{"compound": "orthorhombic AuPt5Sc2", "space_group": "Pbam, orthorhombic", "method": "DFT (r2SCAN)", "⟨q_Bader⟩(Sc) [e]": 1.72, "⟨q_Bader⟩(Pt) [e]": -0.60, "⟨q_Bader⟩(Au) [e]": -0.45}
{"compound": "tetragonal B2FeMn2", "space_group": "P4/mbm, tetragonal", "method": "DFT (r2SCAN)", "magnetic polarization J [T]": 1.71, "P(E_F) [%]": 43}
{"compound": "rhombohedral Au6In", "space_group": "R-3, rhombohedral", "method": "DFT (r2SCAN)", "interband ε_2 at 0.5 eV": 49, "interband ε_2 at 0.75 eV": 22, "interband ε_2 at 1 eV": 16, "interband ε_2 at 1.25 eV": 9.4, "interband ε_2 at 1.5 eV": 5.9, "interband ε_2 at 2 eV": 4.9}
{"compound": "tetragonal La4O2Sn3Sr2", "space_group": "I4/mmm, tetragonal", "method": "DFT (r2SCAN)", "ħω_p [eV]": 1.31, "rms band velocity at the Fermi level [×10⁵ m/s]": 3.12, "ρλ [×10⁻¹⁶ Ω m²]": 107, "ħω_p,min [eV]": 0.75, "maximum plasma frequency [eV]": 1.52, "product of bulk resistivity and mean free path (ρ_0λ) along the optimal axis [×10⁻¹⁶ Ω m²]": 81.3}
{"compound": "triclinic C11H24BrNO2", "space_group": "P-1, triclinic", "method": "r2SCAN+rVV10", "conduction-band effective mass at 3° from the a axis [m_0]": 3.8}
{"compound": "monoclinic MnO6Pr2Zn", "space_group": "C2/m, monoclinic", "method": "r2SCAN+U", "E(VB) − E(VB−1) in the spin channel of the valence-band maximum [eV]": 0.02}
{"compound": "monoclinic Al4CoCu2", "space_group": "C2/m, monoclinic", "system": "+3% equibiaxial strain in (001)", "method": "HISS", "calculated band gap E_g [eV]": 0.00}
{"compound": "monoclinic MnSc2Si2", "space_group": "C2/m, monoclinic", "method": "DFT (r2SCAN)", "g(E_F) [per eV per atom]": 0.31}
{"compound": "rhombohedral Ba2CoGa", "space_group": "R3m, rhombohedral", "system": "in the Ba2PtGa lattice", "method": "SevenNet-l3i5 (machine-learned potential)", "lowest optical-branch frequency at the BZ center (negative for an imaginary mode) [cm⁻¹]": 37.19}
{"compound": "ZnTe (110) [F-43m]/FeSe2 (001) [Pnnm] junction, fit 4", "method": "r2SCAN+rVV10", "work of separation (WoS) [J m-2]": 0.483, "shortest interatomic distance across the interface [angstrom]": 2.39, "interfacial dipole shift [eV]": -0.237}
{"compound": "tetragonal CuTa2", "space_group": "I4/mmm, tetragonal", "system": "in the Ta2Pt lattice", "method": "HSE12s", "density of states N(E) averaged over approximately E_F ± 0.2 eV [states/eV per atom]": 0.792, "average electron speed at the Fermi level [10⁵ m/s]": 4.663}
{"compound": "trigonal C3Ta4Zr2", "space_group": "P31m, trigonal", "method": "hybrid DFT (HSE06)", "calculated band gap E_g [eV]": 0.00}